DFT results

cubic Fe4ReV (F-43m) was studied in BEEF-vdW (remark: doubtful), where its unit-cell volume equals 287.3 Å³ and its number of atoms in the cell equals 24. LaYO3 (P-6m2) was studied in DFT-LDA, where its unit-cell volume (Z = 1) equals 98.62 Å³. Within DFT (PBEsol), orthorhombic CdMg2O3 (Immm) is found to have a unit-cell volume (Z = 2) of 128.3 Å³ and a volume per atom of 10.69 Å³. Within DFT (PBE), urea phase I (CH4ON2) is found to have a unit-cell volume (16 atoms) of 158.6 Å³.